Simulation summary

Calculations on amorphous molybdenum-silicon (63 at.% Mo and 37 at.% Si) with r2SCAN (remark: a learned potential made the glass) yield a KG electrical resistivity at 300 K of 166 uOhm cm.
With r2SCAN, we obtain for amorphous Ni54Si27Zr19 (remark: a learned potential made the glass) a KG electrical resistivity at 300 K of 209 uOhm cm.